Calculated properties

At the r2SCAN level, GeSi$_4$C$_5$ (I$\bar{4}$) shows a unit cell volume (20 atoms) of 212.6 Å³.
According to LDA, Al2PAs (R3m) has a unit cell volume (hexagonal axes) of 255.4 Å³, a number of formula units Z of 3 and a volume per atom of 21.29 Å³.
According to r2SCAN, AlB2-type TiB2 (P6/mmm) has a unit cell volume (Z = 1) of 25.54 Å³ and a volume per atom of 8.512 Å³.
At the r2SCAN level, CuPtPd$_2$ (P4/nmm) shows a unit cell volume (Z = 2) of 114.1 Å³.
According to r2SCAN, GeSi$_5$C$_2$ (Pmm2) has a unit cell volume (8 atoms) of 119.0 Å³ and a volume per atom of 14.88 Å³.
According to HSE06, RhMoHfTa (P4mm) has a unit cell volume (4 atoms) of 67.47 Å³ and a volume per atom of 16.87 Å³.
At the r2SCAN level, Sr2WCO6 (P-1) shows a unit cell volume (Z = 1) of 121.2 Å³ and a volume per atom of 12.12 Å³.
At the PBEsol level, TaNb5W (Cm) shows a unit cell volume (Z = 2) of 240.4 Å³ and a volume per atom of 17.17 Å³.